Calculated properties

## TiVC2 in P4/mmm, no. 123
PET-OMAD-S (machine-learned potential) results
volume of the unit cell: 37.06 Å³
number of formula units Z: 1

## CaSe in P63/mmc
PBEsol results
volume of the unit cell (Z = 2): 102.9 Å³

## K2InBiCl6 in R3
r²SCAN results
volume of the unit cell (hexagonal axes, Z = 3): 1021 Å³
volume per atom: 34.03 Å³

## Ga4N3P in R3m, no. 160
GFN1-xTB (tight binding) results
volume of the unit cell (hexagonal axes, 24 atoms): 372.2 Å³

## PdSnTeSe3 in P2_1, no. 4
r²SCAN results
volume of the unit cell (12 atoms): 320.6 Å³
volume per atom: 26.72 Å³

## NaBaCdSb in P4_2/mmc, no. 131
r²SCAN results
volume of the unit cell: 260.4 Å³
number of atoms in the cell: 8
volume per atom: 32.55 Å³

## Cs2PtH2 in I4/mmm, no. 139
r²SCAN results
volume of the unit cell: 263.8 Å³
number of formula units Z: 2

## Ta2MoPt in Fm-3m, no. 225
PBEsol results
volume of the unit cell (16 atoms): 261.6 Å³

## FeCo4Pd3Pt2 in Pmmm
PBEsol results
volume of the unit cell: 128.7 Å³
number of formula units Z: 1

## K3Pr2HoSe6 in C2/m, no. 12
r2SCAN+rVV10 results
volume of the unit cell (Z = 2): 721.0 Å³

## FeCo2Si3 in P212121
r²SCAN results
volume of the unit cell: 258.0 Å³
number of formula units Z: 4

## Ti3WN6 in Cmc2_1, no. 36
PBEsol results
volume of the unit cell: 422.9 Å³
number of formula units Z: 4

## LiRhAl2 in Fm-3m, no. 225
r²SCAN results
volume of the unit cell (Z = 4): 215.2 Å³

## Tl in P6_3/mmc, no. 194
r2SCAN+D3(BJ) results
volume of the unit cell (2 atoms): 58.22 Å³

## InAlAsSb in Pmm2
PBE+D4 results
volume of the unit cell: 115.0 Å³
number of atoms in the cell: 4

## MgAuInSe2 in P3m1, no. 156
r2SCAN+rVV10 results
volume of the unit cell (5 atoms): 143.4 Å³

## Mg3Zn4O7 in R3m, no. 160
r²SCAN results
volume of the unit cell (hexagonal axes): 496.3 Å³
number of atoms in the cell: 42

## ordered Hg0.25Zn0.75S in Amm2, no. 38
HISS+SOC results
volume of the unit cell: 334.2 Å³
number of atoms in the cell: 16
volume per atom: 20.89 Å³

## Ga2HfO5 in Pbam, no. 55
r²SCAN results
volume of the unit cell: 331.5 Å³
number of atoms in the cell: 32

## VWTc2 in Fm-3m, no. 225
r²SCAN results
volume of the unit cell (Z = 4): 230.7 Å³
volume per atom: 14.42 Å³

## Sr2BiSbO6 in R-3
SevenNet-l3i5 (machine-learned potential) results
volume of the unit cell (hexagonal axes, Z = 3): 459.3 Å³

## Co7Cu in C2/m, no. 12
MACE-MPA-0 (machine-learned potential) results
volume of the unit cell: 176.8 Å³
number of atoms in the cell: 16

## Ta2WMo3 in Amm2
PBE results
volume of the unit cell (12 atoms): 199.0 Å³

## FeCoCd in P3m1
PET-OMat-S (machine-learned potential) results
volume of the unit cell (6 atoms): 85.31 Å³
volume per atom: 14.22 Å³

## AlSn2TaO6 in Fm-3m, no. 225
r²SCAN results
volume of the unit cell: 475.9 Å³
number of formula units Z: 4
volume per atom: 11.90 Å³

## CaZn in Cmcm, no. 63
r²SCAN results
volume of the unit cell: 209.1 Å³
number of atoms in the cell: 8

## Ag2HgGeTe4 in I-42m, no. 121
PET-OMAD-S (machine-learned potential) results
volume of the unit cell (Z = 2): 503.5 Å³

## Ti3SnO8 in Immm, no. 71
GFN1-xTB (tight binding) results
volume of the unit cell: 220.8 Å³
number of atoms in the cell: 24

## KNa2AgO2 in I4/mmm, no. 139
r²SCAN results
volume of the unit cell: 207.3 Å³
number of atoms in the cell: 12

## CsSrFeO3 in Cmce, no. 64
PBE+U results
volume of the unit cell (Z = 8): 888.5 Å³
volume per atom: 18.51 Å³

## wulfenite (PbMoO4)
revTPSS results
volume of the unit cell: 360.0 Å³
number of formula units Z: 4
volume per atom: 15.00 Å³

## BaAu2SiS3Se in P1, no. 1
PBEsol results
volume of the unit cell: 194.9 Å³
number of atoms in the cell: 8